Computed values

Al2TaNbN4O2 (space group P1) by PBE -> conventional cell volume 165.6 Å³, number of formula units Z 1
Ta3MnIn2 (space group P4mm) by r2SCAN -> cell volume V 111.5 Å³, number of atoms in the cell 6
Ca-Sc-Pd compound CaScPd6 (space group P4/mmm) by r2SCAN -> unit cell volume 131.3 Å³, number of atoms in the cell 8, volume per atom 16.41 Å³
β-quartz GeO2 by PBEsol -> volume of the unit cell (9 atoms) 148.1 Å³
tantalum silicide (Ta2Si) (space group I4/mcm) by r2SCAN -> unit cell volume 192.1 Å³, number of atoms in the cell 12
Sn2SeTe (space group R-3m) by PET-OMat-S (machine-learned potential) -> cell volume (hexagonal axes) 362.2 Å³, number of formula units Z 3
mercury zinc telluride (Hg2ZnTe3) (space group C2) by PBE -> volume of the unit cell 381.7 Å³, number of formula units Z 2
KBrCl2 (space group P6_3/mmc) by LDA -> unit cell volume (8 atoms) 295.5 Å³, volume per atom 36.93 Å³
lead thorium vanadium oxide (PbThV2O8) (space group I-4) by r2SCAN -> unit cell volume (24 atoms) 320.4 Å³, volume per atom 13.35 Å³
Ce-Pd-Al compound CePdAl (space group P-62m) by r2SCAN -> volume of the conventional unit cell (Z = 3) 189.7 Å³, volume per atom 21.08 Å³
sodium lithium calcium iodide (NaLiCa2I6) (space group R3) by PET-OMat-S (machine-learned potential) -> volume of the unit cell (hexagonal axes) 1154 Å³, number of formula units Z 3
gadolinium protactinium oxide (GdPaO4) (space group R-3m) by r2SCAN -> cell volume V (hexagonal axes) 238.9 Å³, number of atoms in the cell 18, volume per atom 13.27 Å³
platinum nickel germanide (PtNiGe2) (space group Pmc2_1) by PBE -> cell volume V 122.1 Å³, number of formula units Z 2
In3NbS6 (space group P21/m) by r2SCAN+rVV10 -> conventional cell volume 1789 Å³, number of atoms in the cell 80
Ni-Tl-Pb-Bi compound Ni4TlPb4Bi8 (space group Pm) by r2SCAN -> unit cell volume 505.4 Å³, number of atoms in the cell 17, volume per atom 29.73 Å³
yttrium ruthenium iodide (Y3RuI3) (space group P2_1/m) by r2SCAN -> unit cell volume (14 atoms) 456.8 Å³
SrFeCO2 (space group P4/mmm) by RPBE -> cell volume (Z = 1) 62.10 Å³
Ga4Al4Sb7As (space group R3m) by PET-MAD-S 1.6 (machine-learned potential) -> unit cell volume (hexagonal axes) 1361 Å³, number of atoms in the cell 48
Ba5BiPO2 (space group Cm) by SevenNet-0+D3(BJ) (machine-learned potential) -> conventional cell volume (18 atoms) 588.0 Å³
magnesium zinc oxide (MgZn2O3) (space group Imm2) by SevenNet-l3i5 (machine-learned potential) -> unit cell volume 148.2 Å³, number of formula units Z 2, volume per atom 12.35 Å³
sodium zinc titanium telluride (Na2ZnTiTe4) (space group I-4) by r2SCAN -> cell volume V 559.9 Å³, number of atoms in the cell 16
PbGeSiN4 (space group I2_12_12_1) by PBEsol -> unit cell volume (28 atoms) 345.6 Å³, volume per atom 12.34 Å³
RbAgS (space group P4/nmm) by r2SCAN0 -> unit cell volume 152.8 Å³, number of atoms in the cell 6, volume per atom 25.46 Å³
barium iron ruthenium oxide (Ba5Fe2RuO10) (space group I4/mmm) by PBE+U -> unit cell volume (36 atoms) 596.5 Å³, volume per atom 16.57 Å³
K-Ba-Bi compound K2BaBi2 (space group R-3m) by r2SCAN+rVV10 -> cell volume V (hexagonal axes, Z = 3) 589.5 Å³
BaAg4Sb2 (space group R-3m) by PET-MAD-S 1.6 (machine-learned potential) -> volume of the unit cell (hexagonal axes, Z = 3) 520.7 Å³, volume per atom 24.80 Å³
Pd-Al-Ga compound Pd4Al3Ga (space group R3) by r2SCAN -> unit cell volume (hexagonal axes) 347.3 Å³, number of formula units Z 3, volume per atom 14.47 Å³
thallium copper selenide (TlCu2Se2) (space group I4/mmm) by r2SCAN+rVV10 -> cell volume (10 atoms) 207.2 Å³, volume per atom 20.72 Å³
NaTbIn2Cl6 (space group P21/c) by r2SCAN+rVV10 -> conventional cell volume 558.6 Å³, number of formula units Z 2
barium niobium tin oxide (Ba3NbSn2O9) (space group P-3m1) by PBEsol -> unit cell volume (Z = 1) 216.9 Å³, volume per atom 14.46 Å³
Cu2Al2TeSe3 (space group C2) by r2SCANh -> unit cell volume 367.4 Å³, number of atoms in the cell 16
Cr-Ir compound Cr3Ir5 (space group I4/mmm) by r2SCAN -> volume of the conventional unit cell 219.5 Å³, number of atoms in the cell 16, volume per atom 13.72 Å³